| Formula | Space group | Case | Method | Remark | Surface formation energy [J/m^2] |
|---|---|---|---|---|---|
| (10-14) Pb$_{2}$La$_{15}$Ga$_{2}$Al$_{13}$O$_{48}$ surface | R3, #146 | - | r2SCAN meta-GGA | may be polar | 1.42 |
| (010) Pd$_{4}$Cu$_{3}$In$_{2}$ surface | C2/m, #12 | 6.0 Å film | HSE06 hybrid DFT | doubtful: it includes the strain energy of another functional's geometry | 1.26 |